Computed values

1. Sr2Pd6BSi (space group C2/m), neutral O interstitial, 30-atom cell, from the pure elements: MACE-MPA-0 (machine-learned potential) ΔE_f -2.2 eV
2. Cd2Zn3S5 (space group Cm), neutral S vacancy (site 2 of 5), 30-atom cell, from the pure elements: r²SCAN ΔE_f 3.7 eV
3. CdHg2Zn3Te6 (space group Cm), neutral Hg interstitial, 36-atom cell, from the pure elements: HSE06 ΔE_f 1.8 eV
4. AgPtSc (space group P4/nmm), neutral scandium antisite on the silver site (Sc(Ag)), vs. pure elements, 24 atoms/cell: SCAN+rVV10 (remark: doubtful: it includes the strain energy of another functional's geometry) ΔE_f 0.1 eV
5. Rh3La2Si5 (space group Ibam), neutral lanthanum vacancy (V(La)), La-rich growth conditions: r²SCAN ΔE_f 4.8 eV
6. Ba7Si21N32 (space group Pm), neutral silicon vacancy (V(Si)), Si-rich growth conditions: r²SCAN ΔE_f 0.4 eV
7. ordered WS0.25Te1.75 (space group P3m1), neutral sulfur antisite on the tellurium site (S(Te)) (site 1 of 7), vs. pure elements, 36 atoms/cell: GGA-PBEsol (remark: doubtful: it includes the strain energy of another functional's geometry) ΔE_f -1.4 eV
8. PtLaCa2Sr (space group P4/mmm), neutral platinum vacancy (V(Pt)), Pt-rich growth conditions: r²SCAN ΔE_f 2.8 eV
9. Ag5Al4 (space group I4/mmm), neutral Ag vacancy (next to 6 Ag and 6 Al), 27-atom cell, Al-rich: r²SCAN ΔE_f 0.5 eV
10. Hf2ScYP4 (space group P2/m), neutral interstitial nitrogen atom (N(i)), vs. pure elements, 32 atoms/cell: r²SCAN ΔE_f 0.8 eV
11. cubic Rh2CuO4, neutral copper vacancy (V(Cu)), vs. pure elements, 28 atoms/cell: r2SCAN+D3(BJ) ΔE_f 1.5 eV
12. ordered PbS0.8Te0.2 (space group Immm), neutral sulfur vacancy (V(S)) (site 2 of 2), vs. pure elements, 30 atoms/cell: HSE06 (remark: doubtful: it includes the strain energy of another functional's geometry) ΔE_f 2.3 eV
13. cubic SrTiO3 (space group Pm-3m), neutral Ti vacancy, Ti-rich: r²SCAN ΔE_f 14.4 eV
14. SnHfSr2O6 (space group P2_1/c), neutral tin antisite on the strontium site (Sn(Sr)), vs. pure elements, 40 atoms/cell: HSE06 (remark: doubtful: it includes the strain energy of another functional's geometry) ΔE_f 5.0 eV
15. NbTi4HfN6 (space group Pm), neutral nitrogen vacancy (V(N)) (next to 1 Nb and 5 Ti), vs. pure elements, 24 atoms/cell: r²SCAN ΔE_f 2.9 eV
16. Ga2In4As3Sb3 (space group P1), neutral indium vacancy (V(In)) (site 3 of 4), vs. pure elements, 36 atoms/cell: GGA-PBEsol (remark: doubtful) ΔE_f 2.7 eV
17. TiTa2VC3 (space group R3m), neutral Ta interstitial, 28-atom cell, from the pure elements: GGA-PBEsol ΔE_f 5.1 eV
18. CuPd4Sr2Sb3 (space group P-4m2), neutral strontium vacancy (V(Sr)), Sr-rich growth conditions: r²SCAN ΔE_f 3.8 eV
19. Si5C (space group P2/m), neutral Si vacancy (site 3 of 5), 24-atom cell, Si-rich: HSE06 (remark: doubtful: it includes the strain energy of another functional's geometry) ΔE_f 1.7 eV
20. ordered Hf0.4Zr0.4Ti0.2Se2 (space group P3m1), neutral selenium vacancy (V(Se)) (site 10 of 10), vs. pure elements, 45 atoms/cell: rVV10 ΔE_f 3.5 eV
21. Al3MnSc3Si2 (space group P-62m), neutral manganese vacancy (V(Mn)), Mn-rich growth conditions: r²SCAN ΔE_f 1.2 eV
22. BiAg4Ba2As3 (space group P-4m2), neutral interstitial krypton atom (Kr(i)), vs. pure elements, 30 atoms/cell: r2SCAN+SOC (remark: doubtful: it includes the strain energy of another functional's geometry) ΔE_f 3.8 eV
23. NbCa2TlO6 (space group P2_1/c), neutral oxygen vacancy (V(O)), O-rich growth conditions: GGA-PBEsol ΔE_f 2.5 eV
24. UNi2Sn (space group Fm-3m), neutral Sn vacancy, 32-atom cell, from the pure elements: LDA (remark: doubtful: it includes the strain energy of another functional's geometry) ΔE_f 3.6 eV
25. Al2GaHf (space group I4/mmm), neutral hafnium antisite on the aluminum site (Hf(Al)), vs. pure elements, 36 atoms/cell: PET-OMat-S (machine-learned potential) ΔE_f 1.0 eV
26. AuMn2C (space group P6_3/mmc), neutral carbon vacancy (V(C)), vs. pure elements, 32 atoms/cell: r²SCAN ΔE_f 0.7 eV
27. Cu2BeI4 (space group I-42m), neutral beryllium self-interstitial (Be(i)), vs. pure elements, 35 atoms/cell: r²SCAN ΔE_f 1.9 eV
28. Na4CP2O7·2H2O (space group P-4), neutral sodium vacancy (V(Na)), Wyck. 4h, x/a = 0.03, y/b = 0.3, z/c = 0.14, Na-rich chemical potentials: r2SCAN+rVV10 ΔE_f 4.3 eV
29. Sc7LuLa8SbAsSe12S8Br2 (space group P1), neutral scandium vacancy (V(Sc)), Sc-rich growth conditions: r²SCAN ΔE_f 4.0 eV
30. Ta2WCN2 (space group P3m1), neutral N vacancy (next to 3 Ta and 3 W), 24-atom cell, from the pure elements: GGA-PBEsol ΔE_f 4.6 eV
31. ordered W0.25Mo0.75Se2 (space group P-6m2), neutral selenium vacancy (V(Se)), Se-rich growth conditions: HSE06+D3 ΔE_f 3.4 eV
32. BeSrAsH (space group P3m1), neutral hydrogen self-interstitial (H(i)), vs. pure elements, 36 atoms/cell: LDA (remark: doubtful: it includes the strain energy of another functional's geometry) ΔE_f 1.1 eV